{"compound": "Ba3Zr2O7", "space_group": "I4/mmm", "method": "evGW0 from r2SCAN", "minimum vertical QP gap in eigenvalue-only self-consistent GW with fixed W (evGW0) [eV]": 5.65}